When GeSi2 (space group P-3m1) is calculated with DFT-PBEsol, the unit cell volume (6 atoms) is 124.9 Å³ and the volume per atom is 20.82 Å³.
We ran MACE-MPA-0+D3(BJ) (machine-learned potential) on Y2TaNbO8 (space group C2) and found that its unit cell volume is 300.0 Å³ and its number of atoms in the cell is 24.
When Na2AgIn3S6 (space group C2/m) is calculated with DFT (LDA), the unit cell volume is 469.6 Å³ and the number of formula units Z is 2.
When SnSi2O6 (space group P-1) is calculated with r²SCAN+rVV10, the unit cell volume (18 atoms) is 227.3 Å³.
We ran DFT-PBE on Ti2V3Mo3 (space group Pmm2) and found that its unit cell volume (Z = 1) is 120.8 Å³.
We ran PET-MAD-S 1.6 (machine-learned potential) on CaZrGa (space group P4/nmm) and found that its unit cell volume is 154.1 Å³ and its number of atoms in the cell is 6.
We ran DFT (r2SCAN) on monoclinic Ba2BiTaO6 and found that its unit cell volume is 315.4 Å³ and its number of formula units Z is 2.
We ran DFT (r2SCAN) on NaAgZr2F11 (space group P-1) and found that its unit cell volume (15 atoms) is 229.2 Å³ and its volume per atom is 15.28 Å³.
We ran SevenNet-0 (machine-learned potential) on SrCd2F6 (space group P-31m) and found that its unit cell volume (Z = 1) is 155.9 Å³ and its volume per atom is 17.32 Å³.
We ran DFT (r2SCAN) on YAu4Zn6 (space group P-6m2) and found that its unit cell volume (11 atoms) is 192.7 Å³.
We ran DFT (r2SCAN) on Ca5SnBr4 (space group I4/m) and found that its unit cell volume (Z = 2) is 580.2 Å³.
When WSiC2 (space group Pm) is calculated with DFT (r2SCAN), the unit cell volume (20 atoms) is 233.3 Å³.